Computed values

1. LaMg$_{3}$Bi$_{3}$ (R-3, #148), Zr-on-La substitution: r2SCAN+rVV10 with HSE06 band edges (remark: further charges may be stable) charge-state transition level (+1/0) referenced to the VBM 0.49 eV, charge-state transition level (+1/0) under the CBM 0.55 eV, charge-state transition level (0/-1) referenced to the VBM 0.87 eV, charge-state transition level (0/-1) under the CBM 0.17 eV
2. Li$_{3}$PrBi$_{2}$ (01-11) surface (P-3m1, #164), outermost layer a half-occupied layer of Li, subsurface Li and Bi: r²SCAN displacement of surface lithium atoms away from the middle of the slab -0.53 Å
3. PbTaSe$_{2}$ (P-6m2, #187): r2SCAN+rVV10 formation energy from the elements -0.77 eV/atom
4. BaGeV2O8 (P-3), at 600 K: r²SCAN cubic-to-harmonic force ratio in percent at classical thermal displacements 20, percentage of the inverse lifetime of heat-carrying phonons due to four-phonon collisions 23, percentage of lattice thermal conductivity from wave-like tunnelling 38
5. a-Nb$_{3.6}$Te$_{29.1}$O$_{67.3}$: r2SCAN+rVV10 (remark: a learned potential made the glass; this method failed its lab check; its conductivities tend to be low) k$_{AF}$ (T = 600 K) 0.610 W/(m K)
6. Sr2LaN2 (R-3m): r2SCAN+rVV10 electric field gradient V$_{zz}$ at Sr -1.06 ×10²¹ V/m², EFG asymmetry (Sr) 0.00, modulus of the strontium nuclear quadrupole coupling e²Qq/h 7.82 MHz, highest-frequency Sr NQR line 1.30 MHz, electric field gradient V$_{zz}$ at La 2.12 ×10²¹ V/m², EFG asymmetry (La) 0.00
7. Hf$_{5}$Si$_{3}$ (P6$_{3}$/mcm, #193), W-on-Si substitution, substituted fraction x = 1/12: SCAN+rVV10 electronic density of states near the Fermi level (within about 0.4 eV) 0.544 states/eV per atom
8. Mn$_{3}$Co$_{2}$ (R-3m, #166): r²SCAN formation energy from the elements -0.13 eV/atom
9. NiPd$_{4}$Cu$_{5}$ (P4/mmm, #123): r²SCAN μ_0M_s 0.067 T, electron spin polarisation at ε$_{F}$ -50 %
10. Co8Ni (I4/mmm): GGA-PBEsol second-order elastic constant C$_{13}$ 198.6 GPa, second-order elastic constant C$_{33}$ 334.1 GPa, second-order elastic constant C$_{44}$ 169.2 GPa, maximum atom-resolved spin moment 1.653 Bohr magnetons, Poisson's ratio (Voigt–Reuss–Hill average) 0.295, polycrystalline longitudinal elastic wave velocity v$_{l}$ 6.502 km s⁻¹
11. GdCoSi$_{3}$ (Fmm2, #42): PBEsol+DMFT largest long-lived d-shell local moment in the paramagnetic state 0.062 Bohr magnetons, max. instantaneous d moment 1.311 Bohr magnetons, quasiparticle mass enhancement factor m*/m$_{b}$ 1.073
12. Sr2Rh3ZnGa4 (P-4m2): r²SCAN unscreened intraband plasma energy 4.54 eV, minimum unscreened ħω_p over polarizations 3.33 eV, energy of the lowest-lying plasmon 12.48 eV, LSPR quality factor −ε′/ε″ (λ = 633 nm) 0.58, solar energy absorption of an opaque layer 33 %, T$_{vis}$ of a 10 nm film 32 %